Simulation summary

Cs2RbSbO3 (P213); r²SCAN; net magnetic moment: 0.00 μB/formula unit
Pt3Be2Zn (P4/mmm); r²SCAN; net magnetic moment: 0.00 μB/formula unit
As₇Ni₁₂Tm₂ (P6̄); r²SCAN (remark: 4f moments left out); net magnetic moment: 0.00 μB/formula unit
Fe₂IrPd (I4/mmm); r²SCAN; net magnetic moment: 0.00 μB/formula unit
Fe₂NiPt₅ (I4/mmm); BEEF-vdW (remark: another spin order may be lower); net magnetic moment: 9.18 μB/formula unit
CoMnSe₂ (P4̄m2); r2SCAN+rVV10; net magnetic moment: 0.00 μB/formula unit
AsCu₃S₄ (P4̄3m); HSE06; net magnetic moment: 0.00 μB/formula unit
BiIrSe₃ (Pnma); r2SCAN+rVV10; net magnetic moment: 0.00 μB/formula unit
ClInTe (Pnma); HSE06+D3; net magnetic moment: 0.00 μB/formula unit
FeNaO₂ (I4̄2d); r2SCAN+U; net magnetic moment: 0.00 μB/formula unit
CdCl₂OPb (C2/m); r²SCAN; net magnetic moment: 0.00 μB/formula unit
alpha-Ga4GeO8 (C2/m); r²SCAN; net magnetic moment: 0.00 μB/formula unit
Al₂H₃V₆ (R32); r²SCAN; net magnetic moment: 0.00 μB/formula unit
BiCa₆O₈ (Fm3̄m); r²SCAN (remark: the magnetic order is undecided); net magnetic moment: 0.39 μB/formula unit
NiV2O6 (C2/m); HSE06 (remark: other calculations of this phase find no net moment); net magnetic moment: 2.00 μB/formula unit
Ba₂Ga₂MnO₆ (R3̄m); HSE06 (remark: another spin order may be lower); net magnetic moment: 3.00 μB/formula unit
Fe₂Ge₃Mn₃ (P6₃/mcm); r²SCAN; net magnetic moment: 14.55 μB/formula unit
Fe₅K₇S₁₀ (C2/c); r2SCAN+rVV10; net magnetic moment: 0.00 μB/formula unit
Fe₃Mn₂Y (P6mm); r²SCAN; net magnetic moment: 0.00 μB/formula unit
AlB₄GaMn₄ (C2/m); revPBE (remark: another spin order may be lower); net magnetic moment: 1.71 μB/formula unit
Al₂Nb₆O₁₁ (P3̄m1); HSE06; net magnetic moment: 0.00 μB/formula unit
BaCuScTe₃ (Cmcm); r2SCAN+rVV10; net magnetic moment: 0.00 μB/formula unit
FeNbO₄ (Pnc2); GGA-PBEsol (remark: not the ground state); net magnetic moment: 5.00 μB/formula unit
GaPtZr₆ (P4/mmm); r²SCAN; net magnetic moment: 0.00 μB/formula unit